Computed values

1. Sr4N2F5 [Immm]: DFT-r2SCAN N 2p orbital occupancy per atom 4.0, barycentre of the filled part of the N 2p band referenced to the Fermi energy -4.39 eV, F 2p orbital occupancy per atom 5.8, barycentre of the filled part of the F 2p band referenced to the Fermi energy -6.73 eV
2. C22H18N4O2 [P-1]: r²SCAN+rVV10 N 2p orbital occupancy per atom 3.3, centre of gravity of the occupied N 2p states with respect to the top of the valence band -4.41 eV
3. PdRh2Mg3YGd2 [Amm2]: DFT-r2SCAN Gd 5d orbital occupancy per atom 2.3, barycentre of the filled part of the Gd 5d band referenced to the Fermi energy -2.21 eV, Gd 4f orbital occupancy per atom 7.1, barycentre of the filled part of the Gd 4f band referenced to the Fermi energy -5.34 eV, Y 4d orbital occupancy per atom 2.1, barycentre of the filled part of the Y 4d band referenced to the Fermi energy -2.15 eV
4. ScPSe2S2 [P-1]: r²SCAN+rVV10 Sc 3d orbital occupancy per atom 1.6, P 3p orbital occupancy per atom 2.9, Se 4p orbital occupancy per atom 4.4, centre of gravity of the occupied Se 4p states with respect to the top of the valence band -2.13 eV, S 3p orbital occupancy per atom 4.6, centre of gravity of the occupied S 3p states with respect to the top of the valence band -2.92 eV
5. C2H10CrN2O4 [P212121]: r²SCAN+U+rVV10 C 2p orbital occupancy per atom 2.9, centre of gravity of the occupied C 2p states with respect to the top of the valence band -4.53 eV, O 2p orbital occupancy per atom 4.7, centre of gravity of the occupied O 2p states with respect to the top of the valence band -1.55 eV
6. Al2AgSc2 [C2/m]: DFT-r2SCAN Sc 3d orbital occupancy per atom 1.8, barycentre of the filled part of the Sc 3d band referenced to the Fermi energy -1.44 eV, Ag 4d orbital occupancy per atom 9.7, barycentre of the filled part of the Ag 4d band referenced to the Fermi energy -5.59 eV, Al 3p orbital occupancy per atom 2.7, barycentre of the filled part of the Al 3p band referenced to the Fermi energy -2.40 eV
7. CoCu3Cl2F6 [C2/m]: r²SCAN+U F 2p orbital occupancy per atom 5.7, centre of gravity of the occupied F 2p states with respect to the top of the valence band -3.66 eV
8. Sn3Pt4MgSr2 [P-4m2]: DFT-r2SCAN Pt 5d orbital occupancy per atom 9.2, barycentre of the filled part of the Pt 5d band referenced to the Fermi energy -3.31 eV, Sn 5s orbital occupancy per atom 1.5, barycentre of the filled part of the Sn 5s band referenced to the Fermi energy -7.83 eV, Sn 5p orbital occupancy per atom 3.1, barycentre of the filled part of the Sn 5p band referenced to the Fermi energy -3.29 eV
9. Ta2Nb5Ni6 [R-3m]: DFT-r2SCAN Ta 5d orbital occupancy per atom 4.0, barycentre of the filled part of the Ta 5d band referenced to the Fermi energy -2.37 eV, Nb 4d orbital occupancy per atom 4.3, barycentre of the filled part of the Nb 4d band referenced to the Fermi energy -2.35 eV, Ni 3d orbital occupancy per atom 8.7, barycentre of the filled part of the Ni 3d band referenced to the Fermi energy -2.42 eV
10. Cs2KFeF6 [Fm-3m]: r²SCAN+U F 2p orbital occupancy per atom 5.8, centre of gravity of the occupied F 2p states with respect to the top of the valence band -1.80 eV
11. Sc4BBi2 [I4/mmm]: DFT-r2SCAN Bi 6p orbital occupancy per atom 4.0, barycentre of the filled part of the Bi 6p band referenced to the Fermi energy -3.18 eV
12. Ga3InAg4 [Imm2]: DFT-r2SCAN Ga 4s orbital occupancy per atom 1.4, barycentre of the filled part of the Ga 4s band referenced to the Fermi energy -6.12 eV, Ga 4p orbital occupancy per atom 2.2, barycentre of the filled part of the Ga 4p band referenced to the Fermi energy -3.57 eV